{"compound": "rock-salt barium selenide", "method": "HSEsol", "calculated least direct gap [eV]": 2.90, "density [g/cm³]": 5.08, "energy above competing phases [meV/atom]": -323, "lab value": "smallest direct gap 3.66 eV (NaCl structure, 2 K, at X), density 5.02 g/cm³ (B1)"}
{"compound": "Li2TiTeO6", "space_group": "Pnn2, No. 34", "method": "DFT (PBE)", "density [g/cm³]": 4.37, "energy above competing phases [meV/atom]": 0, "cohesive energy [eV/atom]": 4.95}
{"compound": "PbHSBr", "space_group": "C2/m, No. 12", "method": "r²SCAN+rVV10", "density [g/cm³]": 5.68, "energy above competing phases [meV/atom]": 6, "cohesive energy [eV/atom]": 3.12}
{"compound": "CsRhCd4As2", "space_group": "P4/mmm", "method": "r2SCAN meta-GGA", "magnetic moment [μB/atom]": 0.00}